DFT results

## ScRhCuAl [F-43m, No. 216]
LAK results
unit cell volume: 247.1 Å³
number of atoms in the cell: 16

## Nb3W6TaMo2 [Immm]
SCAN+rVV10 results
volume of the unit cell: 387.7 Å³
number of formula units Z: 2
volume per atom: 16.16 Å³

## Ni2GeTe [P3m1, No. 156]
r²SCAN results
unit cell volume (Z = 8): 529.9 Å³

## MgCd2ZnS4 [Amm2, No. 38]
MACE-MPA-0 (machine-learned potential) results
unit-cell volume (16 atoms): 403.3 Å³
volume per atom: 25.21 Å³

## WMo2Ga [P42/mmc, No. 131]
vdW-DF2 results
unit cell volume (8 atoms): 131.1 Å³

## CaLaMnTaO6 [Pc, No. 7]
r2SCAN+U results
cell volume V: 257.0 Å³
number of atoms in the cell: 20

## Co5Al2Cu [P3m1, No. 156]
EAM (force field) results
conventional cell volume: 98.27 Å³
number of formula units Z: 1

## Ag2HgGeTe3Se [Cm]
r2SCAN+rVV10 results
volume of the conventional unit cell (Z = 2): 478.6 Å³

## Cd2Sn3O8 [C2/m, No. 12]
r²SCAN results
cell volume V: 353.3 Å³
number of atoms in the cell: 26

## Ba4PbSn5O15 [P4/mmm, No. 123]
GGA-PBE results
cell volume V (Z = 1): 360.3 Å³

## Ti5MoCo4 [P4/mmm]
r²SCAN results
volume of the conventional unit cell (10 atoms): 138.4 Å³

## Co5Ge3 [Cmcm, No. 63]
r²SCAN results
conventional cell volume (Z = 4): 393.9 Å³
volume per atom: 12.31 Å³

## WRu2Ga [P4/mmm, No. 123]
vdW-DF-cx results
volume of the unit cell: 56.60 Å³
number of formula units Z: 1

## InGa3Se4 [P3m1, No. 156]
PBE+D3(BJ) results
conventional cell volume (8 atoms): 204.3 Å³

## TaNbW2O8 [Cmm2, No. 35]
r²SCAN results
cell volume V: 277.0 Å³
number of formula units Z: 2
volume per atom: 11.54 Å³

## BaZrTe3 [Cmmm]
r²SCAN results
unit cell volume: 728.0 Å³
number of formula units Z: 4

## SiO2 [Fd-3m, No. 227]
SevenNet-l3i5 (machine-learned potential) results
unit cell volume (Z = 8): 415.0 Å³

## SO2 [P42/mnm, No. 136]
vdW-DF3-opt2 results
unit cell volume (6 atoms): 62.68 Å³
volume per atom: 10.45 Å³

## Sr2CaIn3Bi6 [C2/m, No. 12]
r²SCAN results
unit cell volume: 738.0 Å³
number of atoms in the cell: 24

## Ca3GeS [Pm-3m, No. 221]
GGA-PBEsol results
cell volume V: 139.3 Å³
number of atoms in the cell: 5

## RbAlSbH [P3m1, No. 156]
r²SCAN results
cell volume V (Z = 1): 107.4 Å³

## Th3W4N12 [R3]
r²SCAN results
volume of the conventional unit cell (hexagonal axes): 755.2 Å³
number of atoms in the cell: 57

## MgO [F-43m]
LDA results
cell volume V: 92.60 Å³
number of formula units Z: 4
volume per atom: 11.57 Å³

## C3H12NNaO8P2 [P-1, No. 2]
r2SCAN+rVV10 results
cell volume V: 473.6 Å³
number of formula units Z: 2